Within r2SCAN, a neutral vacancy on the barium sublattice in Ba<sub>2</sub>Y(CO<sub>3</sub>)<sub>2</sub>F<sub>3</sub> (#60) (in the barium-rich limit) is found to have an E<sub>form</sub> of 11.44 eV.
LaMg<sub>2</sub>Bi<sub>2</sub> (#164) was studied in r2SCAN, where its net spin moment equals 0.00 μB/atom.
Within rVV10, LaHI<sub>2</sub> (#160) is found to have a frequency of the lowest Γ-point optical mode (negative values denote imaginary frequencies) of 69.49 cm⁻¹.
Within r2SCAN+rVV10, the (1 1 0) surface of SnGeP<sub>4</sub>N<sub>8</sub> (#7) is found to have a surface energy of 1.41 J/m².
ScZr<sub>2</sub>Fe<sub>9</sub> (#166) was studied in r2SCAN, where its shear modulus G equals 77.2 GPa, its Young modulus equals 196 GPa, its Poisson's ratio (μ) equals 0.27, its ρ equals 7.06 g/cm³, its hydrostatic bulk modulus equals 143 GPa and its elastic anisotropy (universal index) equals 0.08.
TbPtAl (Pnma) was studied in r2SCAN, where its absorption cross section per particle volume (C<sub>abs</sub>/V) for a small sphere immersed in water, 400 to 700 nm equals 20 μm²/μm³ and its absorption cross section per particle volume (C<sub>abs</sub>/V) for a small sphere immersed in water, 700 to 1350 nm equals 4.9 μm²/μm³.
Within r2SCAN + SOC, InCrTe2 (P-3m1) is found to have a magnetic anisotropy energy density of 1.04 MJ/m³ and an E<sub>MAE</sub> of 0.71 meV per magnetic atom.
Within r2SCAN+rVV10, TiSnO<sub>4</sub> (#113) is found to have an average volume per atom of 11.2 Å^3/atom.
Sc3InP (Pm-3m) was studied in r2SCAN, where its interband contribution to ε<sub>2</sub> at 0.5 eV equals 4.9, its interband contribution to ε<sub>2</sub> at 0.75 eV equals 5.9, its interband contribution to ε<sub>2</sub> at 1 eV equals 18, its interband contribution to ε<sub>2</sub> at 1.25 eV equals 18, its interband contribution to ε<sub>2</sub> at 1.5 eV equals 27 and its interband contribution to ε<sub>2</sub> at 2 eV equals 30.
Within r2SCAN, the (1 0 0) surface of Ti<sub>5</sub>WZn<sub>2</sub> (#139) (t<sub>film</sub> = 9.0 Å) is found to have an average DOS within approximately ±0.2 eV of the Fermi level of 1.393 states/eV per atom.
Within r2SCAN, BaMg<sub>9</sub>Ga<sub>2</sub> (#141) is found to have a real part of the dielectric constant at a wavelength of 633 nm of -19 and an imaginary part of the dielectric function at 633 nm of 25.
Na<sub>3</sub>CrH<sub>7</sub> (#8) was studied in r2SCAN, where its electron DOS effective mass equals 2.8 m0, its N<sub>c</sub> at 300 K equals 1.2e+20 per cm³, its energy offset of the next same-spin conduction band equals 0.37 eV, its valence-band hole effective mass equals 27 m0, its hole DOS effective mass equals 20 m0 and its effective DOS N<sub>v</sub> (T = 300 K) equals 2.2e+21 per cm³.
SrCa<sub>2</sub>WN<sub>4</sub> (#31) (evaluated at temperature T = 300 K) was studied in r2SCAN, where its frequency at 50% cumulative lattice thermal conductivity for 100 nm grains equals 69 cm⁻¹ and its frequency at 90% cumulative lattice thermal conductivity for 100 nm grains equals 177 cm⁻¹.
Within r2SCAN, Ag2MnInS4 (No. 82) (remark: metallic, and in good metals electrons carry most of the heat) is found to have a B/G of 5.50, a longitudinal wave speed c<sub>L</sub> of 4.05 km/s, a shear-wave speed c<sub>s</sub> of 1.55 km/s, a mean sound speed of 1.76 km/s, a Θ<sub>D</sub> of 184 K and a theoretical minimum κ<sub>L</sub> of 0.49 W m-1 K-1.
In<sub>6</sub>GaN<sub>7</sub> (#146) was studied in SevenNet-l3i5+D3(BJ) (machine-learned potential), where its frequency of the lowest Γ-point optical mode (negative values denote imaginary frequencies) equals 101.6 cm⁻¹.
CaLa<sub>2</sub>Ir (#160) was studied in SOGGA, where its average DOS within approximately ±0.2 eV of the Fermi level equals 1.039 states/eV per atom and its Fermi-surface average of v<sub>F</sub> equals 2.988 10⁵ m/s.
NaTiBr<sub>4</sub> (#10) was studied in r2SCAN+U+rVV10, where its V<sub>zz</sub>(Na) equals -0.38 ×10²¹ V/m², its electric field gradient asymmetry η at the sodium nucleus equals 0.43, its unsigned quadrupole coupling constant (QCC) of Na equals 0.957 MHz, its frequency of the uppermost Na NQR line equals 0.493 MHz, its V<sub>zz</sub>(Ti) equals 5.00 ×10²¹ V/m² and its electric field gradient asymmetry η at the titanium nucleus equals 0.09.
Ni<sub>9</sub>Sb<sub>2</sub>As (#123) was studied in r2SCAN, where its second-order elastic constant C<sub>11</sub> equals 266 GPa, its second-order elastic constant C<sub>12</sub> equals 151 GPa, its second-order elastic constant C<sub>13</sub> equals 148 GPa, its second-order elastic constant C<sub>33</sub> equals 252 GPa, its second-order elastic constant C<sub>44</sub> equals 72.1 GPa and its second-order elastic constant C<sub>66</sub> equals 66.6 GPa.
Mg<sub>3</sub>Ag (#185) was studied in r2SCAN, where its bandwidth of hyperbolic dispersion equals 0.00 eV and its average interband ε₂ between 800 and 2500 nm equals 37.
Within HSE06 + SOC, electrons in Ag<sub>2</sub>InAlO<sub>4</sub> (#164) is found to have a highest power factor normalised by the relaxation time at 300 K of 2.7 ×10¹⁰ W/(m K² s), a highest power factor normalised by the relaxation time at 600 K of 7.2 ×10¹⁰ W/(m K² s) and a highest power factor normalised by the relaxation time at 900 K of 12 ×10¹⁰ W/(m K² s).
MgMnGe (#129) was studied in r2SCAN, where its average volume of magnesium atoms by Bader partitioning equals 6.7 Å^3, its average volume of manganese atoms by Bader partitioning equals 14.6 Å^3 and its average volume of germanium atoms by Bader partitioning equals 31.4 Å^3.
Sc<sub>2</sub>GeO<sub>5</sub> (#15) was studied in r2SCAN, where its smallest first-neighbour distance of scandium equals 2.042 Å and its distance from Sc to its farthest first-shell neighbor equals 2.196 Å.
Within r2SCAN+rVV10, SbAs<sub>2</sub>P (#160) is found to have a plasma energy ħω_p of 2.19 eV, a root mean square (RMS) electron velocity on the Fermi surface of 7.15 ×10⁵ m/s, a bulk resistivity × electron mean free path of 76.3 ×10⁻¹⁶ Ω m², a minimum plasma frequency of 2.13 eV, a Drude plasma energy (maximum over directions) of 2.29 eV and a ρλ along the most favorable axis of 67.9 ×10⁻¹⁶ Ω m².
Within r2SCAN+rVV10, LaAgSnTe<sub>3</sub> (#63) is found to have an Ag 4d PDOS per atom integrated over occupied states of 9.8, a DOS-weighted average of E − E<sub>VBM</sub> over occupied Ag 4d states of -4.33 eV, a La 5d PDOS per atom integrated over occupied states of 2.0, a La 4f PDOS per atom integrated over occupied states of 0.2, a DOS-weighted average of E − E<sub>VBM</sub> over occupied La 4f states of -1.23 eV and a Sn 5s PDOS per atom integrated over occupied states of 1.9.
Within r2SCAN, AgCuGeSe3 (Cc) is found to have a bulk modulus K of 59 GPa.
SrFe2IrO6(O2) (P-1) was studied in r2SCAN+U, where its Sr 4d PDOS at E<sub>F</sub> (states/eV/Sr atom) equals 0.008, its Fe 3d PDOS at E<sub>F</sub> (states/eV/Fe atom) equals 0.009, its Ir 5d PDOS at E<sub>F</sub> (states/eV/Ir atom) equals 0.29 and its O 2p PDOS at E<sub>F</sub> (states/eV/O atom) equals 0.056.
Within r2SCAN+rVV10, In–W–O glass (33.4 at.% In, 4.1 at.% W and 62.5 at.% O) (remark: a learned potential made the glass) is found to have a c<sub>v</sub> (harmonic, 500 K) of 0.404 J/(g K) and a c<sub>v</sub> (harmonic, 600 K) of 0.416 J/(g K).
Within r2SCAN, BaPt<sub>2</sub>Ge<sub>2</sub> (#15) is found to have a g(E<sub>F</sub>) of 0.33 per eV per atom.
The (11-20) surface of MgTa<sub>2</sub>N<sub>3</sub> (#193) was studied in r2SCAN, where its surface energy equals 2.38 J/m².
Within MACE-MPA-0 (machine-learned potential), NbV<sub>2</sub>C<sub>2</sub> (#166) is found to have a frequency of the lowest Γ-point optical mode (negative values denote imaginary frequencies) of 166.6 cm⁻¹.
Within r2SCAN, Zr<sub>3</sub>N (#167) is found to have an interband contribution to ε<sub>2</sub> at 0.5 eV of 43, an interband contribution to ε<sub>2</sub> at 0.75 eV of 31, an interband contribution to ε<sub>2</sub> at 1 eV of 27, an interband contribution to ε<sub>2</sub> at 1.25 eV of 30, an interband contribution to ε<sub>2</sub> at 1.5 eV of 24 and an interband contribution to ε<sub>2</sub> at 2 eV of 21.
Within PBEsol, TaWMo<sub>2</sub>P<sub>4</sub> (#25) is found to have a frequency of the lowest Γ-point optical mode (negative values denote imaginary frequencies) of 103.0 cm⁻¹, an electron-phonon mass enhancement parameter λ of 0.298 and a 300 K electron mean free path of 7.854 nm.